Simulation summary

DD-r²SCANH gives Be1 Mg1 S2 (space group I-42d) a calculated band gap of 5.00 eV.
hybrid DFT (HSE06) gives Sn2 Y1 Zn1 (space group I4/mmm) a calculated band gap of 0.00 eV.